DFT results

compound; symmetry; case; method; result
MoCoPt6; C2/m; -; r2SCAN meta-GGA; "magnitude of the Co quadrupole coupling constant 34.2 MHz; highest nuclear quadrupole resonance frequency of cobalt 7.23 MHz"
tolovkite (IrSbS); P213; holes; r2SCAN + SOC; "peak τ-scaled power factor σS²/τ at 300 K 17 ×10¹⁰ W/(m K² s); peak τ-scaled power factor σS²/τ at 600 K 36 ×10¹⁰ W/(m K² s); peak τ-scaled power factor σS²/τ at 900 K 49 ×10¹⁰ W/(m K² s)"